DFT results

MACE-MPA-0 (machine-learned potential) run on monoclinic CaGeSe2 (Pm, no. 6) finished: unit cell volume = 102.9 Å³, number of formula units Z = 1
CHGNet 0.3.0 (machine-learned potential) run on cubic scandium nickel oxide (ScNi7O12) (Im-3, no. 204) finished: cell volume (40 atoms) = 377.2 Å³, volume per atom = 9.429 Å³
PBEsol run on tetragonal Fe-Pt-Ni compound FePtNi (I4mm, no. 107) finished: volume of the conventional unit cell (6 atoms) = 74.50 Å³
BEEF-vdW run on monoclinic Sb2SSe2 (Cm, no. 8) finished: unit cell volume = 288.0 Å³, number of atoms in the cell = 10
r2SCAN run on rhombohedral NbVB2C (R3m, no. 160) finished: unit-cell volume (hexagonal axes, Z = 3) = 138.3 Å³, volume per atom = 9.220 Å³
SevenNet-l3i5 (machine-learned potential) run on monoclinic Ba2OBrI (C2/m, no. 12) finished: unit cell volume (20 atoms) = 812.0 Å³
PET-MAD-S 1.6 (machine-learned potential) run on Zn2CdInGa2 (P4mm) finished: unit-cell volume (Z = 1) = 113.8 Å³
PBE run on cubic platinum tin sulfide (PtSnS) (P213, no. 198) finished: unit cell volume (Z = 4) = 240.1 Å³
r2SCAN run on EuSeO3 (R3c) finished: cell volume (hexagonal axes, 30 atoms) = 489.6 Å³
AM05 run on hexagonal Li-Ca-Sn compound LiCaSn (P-6m2, no. 187) finished: unit cell volume = 220.8 Å³, number of formula units Z = 3
HSE06 run on AgCuAl3 (I4mm) finished: cell volume = 154.8 Å³, number of formula units Z = 2
PET-MAD-S 1.6 (machine-learned potential) run on trigonal PbSi5C6 (P3m1, no. 156) finished: unit cell volume = 139.2 Å³, number of formula units Z = 1
PBEsol run on orthorhombic Co-Pt-Cu compound CoPt6Cu5 (Immm, no. 71) finished: unit-cell volume (Z = 2) = 317.6 Å³
r2SCAN run on tetragonal Sr-Ta-Pt compound SrTa2Pt2 (I4/mmm, no. 139) finished: cell volume = 221.1 Å³, number of formula units Z = 2
PET-OMat-S (machine-learned potential) run on cubic cadmium selenide (CdSe) (Fm-3m, no. 225) finished: cell volume = 189.9 Å³, number of atoms in the cell = 8
revTPSS run on 413 MAX phase AlTi4N3 finished: unit cell volume = 179.5 Å³, number of atoms in the cell = 16, volume per atom = 11.22 Å³
SevenNet-l3i5 (machine-learned potential) run on monoclinic magnesium mercury sulfide (MgHg3S4) (C2/m, no. 12) finished: conventional cell volume = 360.0 Å³, number of formula units Z = 2, volume per atom = 22.50 Å³
r2SCAN+rVV10 run on IrSBr5 (Cc) finished: unit-cell volume (Z = 4) = 849.2 Å³, volume per atom = 30.33 Å³
rVV10 run on triclinic C26H12S8 (P-1, no. 2) finished: conventional cell volume = 1155 Å³, number of atoms in the cell = 92
r2SCAN+rVV10 run on Rb3Ca2NpSe6 (C2/m) finished: unit cell volume (Z = 2) = 737.8 Å³, volume per atom = 30.74 Å³
r2SCAN run on tetragonal Ta-Pd compound Ta3Pd2 (I4/mmm, no. 139) finished: cell volume = 167.5 Å³, number of formula units Z = 2
r2SCAN run on tetragonal Gd-Y-Ag-Al compound GdY5Ag4Al2 (I4/mmm, no. 139) finished: volume of the unit cell (24 atoms) = 572.3 Å³
PBE+D3(BJ) run on monoclinic SnSSe (Cm, no. 8) finished: conventional cell volume (Z = 6) = 434.2 Å³, volume per atom = 24.12 Å³
PBEsol run on Cu7Ge (Fm-3m) finished: unit cell volume (Z = 4) = 376.9 Å³, volume per atom = 11.78 Å³